Simulation summary

## manganosite (MnO)
r²SCAN+U shifted to the HSE06 gap results
photon energy at which the direct absorption coefficient reaches 10 μm⁻¹: 4.70 eV
α_dir(589 nm): 0.00 per μm
maximum theoretical PV efficiency for a 0.5-micrometer-thick absorber (direct absorption only): 0.5 %